When SrCoRhSi2 (I-4m2) is calculated with DFT (r2SCAN), the C11 is 220 GPa, the C12 is 80.1 GPa, the C13 is 51.9 GPa, the C33 is 75.3 GPa, the C44 is 81.1 GPa and the C66 is 102 GPa.